Calculated properties

VMnCuO4 (Pnma) by r²SCAN+U+rVV10 => unit cell volume (Z = 4) 332.1 Å³, volume per atom 11.86 Å³
Cs3RbO6 (R-3c) by r²SCAN+rVV10 => unit cell volume (hexagonal axes) 1300 Å³, number of formula units Z 6